Simulation summary

## PuTl2O2Cl4 (C2/m)
r²SCAN+U results
EFG V_zz (Cl): -5.88 ×10²¹ V/m²
quadrupole asymmetry parameter for chlorine: 0.66
absolute value of eQV_zz/h at the chlorine nucleus: 11.6 MHz
Cl NQR frequency ν_NQR (highest line): 6.20 MHz

## La2PdAgSb4 (P-4m2)
r²SCAN+rVV10 results
EFG V_zz (La): -0.78 ×10²¹ V/m²
quadrupole asymmetry parameter for lanthanum: 0.28
absolute value of eQV_zz/h at the lanthanum nucleus: 3.91 MHz
La NQR frequency ν_NQR (highest line): 0.831 MHz
EFG V_zz (Pd): 1.85 ×10²¹ V/m²
quadrupole asymmetry parameter for palladium: 0.00

## Bi6AgPt (R-3)
r²SCAN+rVV10 results
EFG V_zz (Ag): 5.81 ×10²¹ V/m²
quadrupole asymmetry parameter for silver: 0.00
EFG V_zz (Bi): -17.7 ×10²¹ V/m²
quadrupole asymmetry parameter for bismuth: 0.74
absolute value of eQV_zz/h at the bismuth nucleus: 181 MHz
Bi NQR frequency ν_NQR (highest line): 28.8 MHz

## Ir2NiSr3O9 (P-3m1)
r²SCAN+U results
EFG V_zz (Ni): -0.07 ×10²¹ V/m²
quadrupole asymmetry parameter for nickel: 0.00
absolute value of eQV_zz/h at the nickel nucleus: 0.280 MHz
Ni NQR frequency ν_NQR (highest line): 0.140 MHz

## Zn4La5Ge (P4/mmm)
r²SCAN results
EFG V_zz (Ge): 5.23 ×10²¹ V/m²
quadrupole asymmetry parameter for germanium: 0.00
absolute value of eQV_zz/h at the germanium nucleus: 24.8 MHz
Ge NQR frequency ν_NQR (highest line): 4.13 MHz

## Rh3GaNa4S8 (R-3m)
r²SCAN results
EFG V_zz (Ga): 2.78 ×10²¹ V/m²
quadrupole asymmetry parameter for gallium: 0.00
absolute value of eQV_zz/h at the gallium nucleus: 11.5 MHz
Ga NQR frequency ν_NQR (highest line): 5.74 MHz
EFG V_zz (Rh): 2.55 ×10²¹ V/m²
quadrupole asymmetry parameter for rhodium: 0.04

## NbTi3S6 (R-3)
r²SCAN results
EFG V_zz (Nb): -6.25 ×10²¹ V/m²
quadrupole asymmetry parameter for niobium: 0.00
absolute value of eQV_zz/h at the niobium nucleus: 48.3 MHz
Nb NQR frequency ν_NQR (highest line): 8.06 MHz
EFG V_zz (S): -1.40 ×10²¹ V/m²
quadrupole asymmetry parameter for sulfur: 0.79

## zinc telluride (ZnTe) (P-3m1)
r²SCAN+rVV10 results
EFG V_zz (Zn): 1.28 ×10²¹ V/m²
quadrupole asymmetry parameter for zinc: 0.00
absolute value of eQV_zz/h at the zinc nucleus: 3.76 MHz
Zn NQR frequency ν_NQR (highest line): 1.13 MHz
EFG V_zz (Te): 1.04 ×10²¹ V/m²
quadrupole asymmetry parameter for tellurium: 0.00

## Fe2NiAuN (P4/mmm)
r²SCAN results
EFG V_zz (N): 1.04 ×10²¹ V/m²
quadrupole asymmetry parameter for nitrogen: 0.46
absolute value of eQV_zz/h at the nitrogen nucleus: 0.514 MHz
N NQR frequency ν_NQR (highest line): 0.444 MHz

## Cu3PdSc4 (P4/mmm)
r²SCAN results
EFG V_zz (Pd): -1.57 ×10²¹ V/m²
quadrupole asymmetry parameter for palladium: 0.00
absolute value of eQV_zz/h at the palladium nucleus: 25.1 MHz
Pd NQR frequency ν_NQR (highest line): 7.53 MHz

## Zr5Al3P (P63/mcm)
r²SCAN results
EFG V_zz (Al): 1.54 ×10²¹ V/m²
quadrupole asymmetry parameter for aluminum: 0.63
absolute value of eQV_zz/h at the aluminum nucleus: 5.47 MHz
Al NQR frequency ν_NQR (highest line): 1.54 MHz
EFG V_zz (P): 1.82 ×10²¹ V/m²
quadrupole asymmetry parameter for phosphorus: 0.00

## HfZrTiNi4As4 (Pm)
r²SCAN results
EFG V_zz (Hf): -8.33 ×10²¹ V/m²
quadrupole asymmetry parameter for hafnium: 0.61
absolute value of eQV_zz/h at the hafnium nucleus: 679 MHz
Hf NQR frequency ν_NQR (highest line): 140 MHz
EFG V_zz (Zr): 5.55 ×10²¹ V/m²
quadrupole asymmetry parameter for zirconium: 1

## diiron boride (Fe2B) (Fddd)
r²SCAN results
EFG V_zz (B): 0.90 ×10²¹ V/m²
quadrupole asymmetry parameter for boron: 0.08
absolute value of eQV_zz/h at the boron nucleus: 0.886 MHz
B NQR frequency ν_NQR (highest line): 0.443 MHz

## CuPtTaO6 (P42nm)
r²SCAN+U results
EFG V_zz (Cu): 12.9 ×10²¹ V/m²
quadrupole asymmetry parameter for copper: 0.20
absolute value of eQV_zz/h at the copper nucleus: 68.8 MHz
Cu NQR frequency ν_NQR (highest line): 34.6 MHz
EFG V_zz (Ta): 12.7 ×10²¹ V/m²
quadrupole asymmetry parameter for tantalum: 0.33

## KC4N3 (P-1)
r²SCAN results
EFG V_zz (K): -0.54 ×10²¹ V/m²
quadrupole asymmetry parameter for potassium: 0.61
absolute value of eQV_zz/h at the potassium nucleus: 0.784 MHz
K NQR frequency ν_NQR (highest line): 0.416 MHz

## C10H13Cl3CoN4 (Cc)
r²SCAN+rVV10 results
EFG V_zz (Co): -4.34 ×10²¹ V/m²
quadrupole asymmetry parameter for cobalt: 0.50
absolute value of eQV_zz/h at the cobalt nucleus: 44.0 MHz
Co NQR frequency ν_NQR (highest line): 9.19 MHz

## CdBiNaO4 (Imma)
r²SCAN results
EFG V_zz (Na): -0.42 ×10²¹ V/m²
quadrupole asymmetry parameter for sodium: 0.43
absolute value of eQV_zz/h at the sodium nucleus: 1.05 MHz
Na NQR frequency ν_NQR (highest line): 0.539 MHz
EFG V_zz (Bi): -39.1 ×10²¹ V/m²
quadrupole asymmetry parameter for bismuth: 0.68

## In2MoTi5 (I4/mmm)
r²SCAN results
EFG V_zz (Mo): 9.48 ×10²¹ V/m²
quadrupole asymmetry parameter for molybdenum: 0.01
absolute value of eQV_zz/h at the molybdenum nucleus: 5.04 MHz
Mo NQR frequency ν_NQR (highest line): 1.51 MHz
EFG V_zz (In): -8.16 ×10²¹ V/m²
quadrupole asymmetry parameter for indium: 0.02

## Ga2Zn2MgSr (P-3m1)
r²SCAN results
EFG V_zz (Sr): -0.70 ×10²¹ V/m²
quadrupole asymmetry parameter for strontium: 0.00
absolute value of eQV_zz/h at the strontium nucleus: 5.17 MHz
Sr NQR frequency ν_NQR (highest line): 0.862 MHz
EFG V_zz (Mg): 0.10 ×10²¹ V/m²
quadrupole asymmetry parameter for magnesium: 0.00

## Pb2CoWO6 (C2/m)
r²SCAN+U results
EFG V_zz (Pb): -5.78 ×10²¹ V/m²
quadrupole asymmetry parameter for lead: 0.31
EFG V_zz (Co): 9.81 ×10²¹ V/m²
quadrupole asymmetry parameter for cobalt: 0.04
absolute value of eQV_zz/h at the cobalt nucleus: 99.6 MHz
Co NQR frequency ν_NQR (highest line): 21.3 MHz

## K7N12Cl (R-3)
r²SCAN results
EFG V_zz (Cl): -1.13 ×10²¹ V/m²
quadrupole asymmetry parameter for chlorine: 0.00
absolute value of eQV_zz/h at the chlorine nucleus: 2.24 MHz
Cl NQR frequency ν_NQR (highest line): 1.12 MHz

## Al2CsP5O16 (Pc)
r²SCAN results
EFG V_zz (Cs): 5.43 ×10²¹ V/m²
quadrupole asymmetry parameter for cesium: 0.64
absolute value of eQV_zz/h at the cesium nucleus: 0.450 MHz
Cs NQR frequency ν_NQR (highest line): 0.092 MHz

## InPt2MgSr (I-4m2)
r²SCAN results
EFG V_zz (Sr): 6.89 ×10²¹ V/m²
quadrupole asymmetry parameter for strontium: 0.00
absolute value of eQV_zz/h at the strontium nucleus: 50.8 MHz
Sr NQR frequency ν_NQR (highest line): 8.47 MHz
EFG V_zz (Mg): 0.33 ×10²¹ V/m²
quadrupole asymmetry parameter for magnesium: 0.00

## TiCrAgSe4 (Ima2)
r²SCAN results
EFG V_zz (Ag): -1.90 ×10²¹ V/m²
quadrupole asymmetry parameter for silver: 0.11
EFG V_zz (Cr): -0.89 ×10²¹ V/m²
quadrupole asymmetry parameter for chromium: 0.31
absolute value of eQV_zz/h at the chromium nucleus: 3.25 MHz
Cr NQR frequency ν_NQR (highest line): 1.65 MHz